Simulation summary

1. Ca2Cu7Al (space group P-4m2): DFT (r2SCAN) colour CIELAB (L*) 87, colour CIELAB (a*) 3, colour CIELAB (b*) 8, colour CIELAB (C*) 9
2. Sr3Mg9Zn2 (space group Immm, No. 71): DFT (r2SCAN) colour CIELAB (L*) 88, colour CIELAB (a*) 0.00, colour CIELAB (b*) 3, colour CIELAB (C*) 3
3. CaPtZn (space group Pnma): DFT (r2SCAN) colour CIELAB (L*) 80, colour CIELAB (a*) -5, colour CIELAB (b*) 3, colour CIELAB (C*) 6
4. La2Mg6Ga3 (space group P-62m): DFT (r2SCAN) colour CIELAB (L*) 81, colour CIELAB (a*) 0.00, colour CIELAB (b*) 3, colour CIELAB (C*) 3